{"formula": "MgHfNi2Bi2", "sg": "I-42d", "case": "mobile holes (h⁺)", "xc": "HSE06+SOC", "peak relaxation-time-normalized power factor at 300 K [×10¹⁰ W/(m K² s)]": 4.3, "peak relaxation-time-normalized power factor at 600 K [×10¹⁰ W/(m K² s)]": 15, "peak relaxation-time-normalized power factor at 900 K [×10¹⁰ W/(m K² s)]": 30}
{"formula": "LaGeI", "sg": "P-3m1", "xc": "HSE", "computed band gap with SOC [eV]": 0.00}
{"formula": "Cu3PS4", "sg": "I-42m", "xc": "GGA-PBEsol", "electron effective mass m* [m₀]": 0.54}
{"formula": "Fe3PdN", "sg": "Pm-3m", "case": "(110) surface, ending in half a plane of Fe over FePdN", "xc": "r²SCAN", "E_vac − EF [eV]": 3.87}